| Crystal | Space group | System | Method | Remark | Result |
|---|---|---|---|---|---|
| Ce4B2N5 | C2/m | - | DFT-r2SCAN | - | B–N nearest-neighbor distance 1.48 Å; Ce–N nearest-neighbor distance 2.39 Å |
| ScAl₃ (100) on a Co₂FeAl (100) substrate, coincidence cell 2 | - | - | r2SCAN+rVV10 | - | interfacial work of separation 5.67 J/m2; shortest nearest-neighbor distance across the interface 2.41 Å; ΔΦ (ScAl₃ relative to Co₂FeAl) 0.113 eV |
| orthorhombic Cs₂Mg₂NH₂Br₅ | Amm2, No. 38 | - | derived from HSE06, and from the study of self-trapping (r2SCAN+rVV10, with the carrier's self-interaction removed), with any spin-orbit correction | - | calculated conduction band minimum relative to the small hole polaron level, with any spin-orbit correction to Eg 2.89 eV |
| orthorhombic Co₄DyBaO₇ | Cmc2₁, No. 36 | - | r2SCAN+U | - | Co–O nearest-neighbor distance 1.85 Å; Dy–O nearest-neighbor distance 2.22 Å; Ba–O nearest-neighbor distance 2.79 Å |
| Ir₃Si₄ (100) on a Sb₂S₃ (100) substrate | - | - | r2SCAN+rVV10 | this method failed a lab check: work of separation | interfacial work of separation 1.05 J/m2 |
| tetragonal Ga₂CuIr₂ | P4/mbm, No. 127 | - | DFT-r2SCAN | - | per-atom electron population of the occupied Ir(5d) states 8.1; centroid of the occupied Ir 5d PDOS (EF = 0) -2.89 eV; per-atom electron population of the occupied Cu(3d) states 9.7; centroid of the occupied Cu 3d PDOS (EF = 0) -2.25 eV; per-atom electron population of the occupied Ga(4s) states 1.1; centroid of the occupied Ga 4s PDOS (EF = 0) -7.53 eV |
| GaN (gallium mononitride) | - | Li-vacancy pair (Li_Ga–V_N) | DFT-r2SCAN | - | E(+1/−1) - E_VBM 0.69 eV |
| InGaS2 | P2/m | (10-1) surface | r2SCAN+rVV10 | - | surface energy 0.6 J/m2 |
| orthorhombic BiInCdMg | Pmmm, No. 47 | - | r2SCAN+SOC | - | DOS within ~0.2 eV of EF 0.370 states/eV per atom; Fermi-surface average of vF 9.457 10⁵ m/s |
| monoclinic SnCu₂Tl₂Br₆ | C2/m, No. 12 | - | r2SCAN+rVV10 | - | distance to the convex hull 98 meV atom⁻¹; cohesive energy of the solid 2.94 eV/atom; theoretical density 5.51 g/cm³; energy of formation including the spin-orbit interaction -0.599 eV/atom |
| monoclinic BeTlCl₃ | C2/m, No. 12 | - | r2SCAN + SOC | - | valence-band spin splitting Δv 0.00 meV; k-linear spin-splitting coefficient of the valence band 0.00 eV Å; spin-orbit-induced spin splitting in the conduction band 0.00 meV; SOC-induced spin-splitting parameter α (conduction band) 0.00 eV Å |
| iridarsenite (iridium diarsenide) | P2₁/c, No. 14 | (100) face | DFT-r2SCAN | - | valence band maximum below the vacuum level 5.3 eV |
| monoclinic digallium trisulfide | Cc, No. 9 | - | DFT-r2SCAN | - | valence-band separation Ev1 − Ev2 0.14 eV |
| tetragonal MgLi₂SiSe₄ | I4̄2m, No. 121 | - | r2SCAN+rVV10 | - | enthalpy of formation -1.1 eV/atom |
| tetragonal InAgGeSe₄ | I4̄, No. 82 | - | r2SCAN+rVV10 | - | C16 1.3 GPa |
| TiIr on SiGe(110) | - | - | r2SCAN with HSE06 band edges | this method failed its lab check | n-SBH 0.56 eV; p-SBH 0.47 eV |
| CoSi₂ (111)/1L PtS₂ contact | - | - | r2SCAN+rVV10 | - | unrelaxed W_sep 0.465 J/m2; interlayer distance 2.641 Å; WF of the contact 5.258 eV; vacuum level shift on adding the 2D layer 0.027 eV |
| ilmenite-type zinc tin trioxide | - | - | DFT-r2SCAN | - | valence band edge slope dE_v/dT at room temperature with fixed lattice parameters 0.36 meV/K; VBM ZPR (fixed lattice) 267 meV; valence band edge shift at room temperature (fixed lattice) 324 meV |
| monoclinic VMnBaF₇ | C2/c, No. 15 | - | r2SCAN+U | - | width of the fully spin-polarized energy window below the VBM 2.77 eV; energy of the other spin channel's band edge above the conduction band minimum 1.26 eV |
| orthorhombic Ga₅Cu₃Sc₂ | Cmc2₁, No. 36 | - | DFT-r2SCAN | - | DOS at the Fermi level 0.36 per eV per atom |
| monoclinic La₂Hf₂O₇ (LHO) | P2₁, No. 4 | - | DFT-r2SCAN | - | Hf–O nearest-neighbor distance 1.97 Å; La–O nearest-neighbor distance 2.36 Å |
| orthorhombic Ga₂In₂P₃Sb | Cmm2, No. 35 | - | DFT (LDA) | - | lowest optical phonon frequency at Γ (imaginary shown as negative) 56.63 cm-1 |
| tetragonal Au₂PtMg | I4̄m2, No. 119 | - | DFT-r2SCAN | - | EFG Vzz (Mg) -0.53 ×10²¹ V/m²; Mg-site field-gradient asymmetry parameter 0.00; Mg NQCC (absolute value) 2.57 MHz; highest zero-field quadrupole resonance frequency of the Mg nuclei 0.772 MHz |
| tetragonal Ba₄As₂S | I4̄2d, No. 122 | - | r2SCAN+rVV10 | - | distance to the convex hull 0.0 meV atom⁻¹; cohesive energy of the solid 4.28 eV/atom; theoretical density 5.14 g/cm³ |